DFT results

derived from diffusion Monte Carlo on cohesion (with LDA's fixed nodes) and from the RPA on formation and cohesion (on r2SCAN's orbitals) run on wurtzite AlN (space group P63mc) finished: RPA underestimation of the cohesive energy = 0.19 eV/atom